First-principles data

Task: estimate the SOGGA11 result for Co₂PtNi intermetallic (P4/mmm).
Answer: E_f -0.12 eV per atom

Task: estimate the r2SCAN+rVV10 result for CsAgSe (P4/nmm).
Answer: E_f -0.79 eV per atom